DFT results

Ta4CP2 (P-62m); r²SCAN; formation energy -0.81 eV atom⁻¹